Calculated properties

3C-CSi, diffusion of interstitial Hf, +4 charge state; RPA+ on r2SCAN's orbitals (remark: r2SCAN's own value at that k-point differs by 0.42 eV from that with the cell's usual sampling, so the defect's levels disperse or its state differs; this method missed its lab check); migration barrier (in all three dimensions): 2.39 eV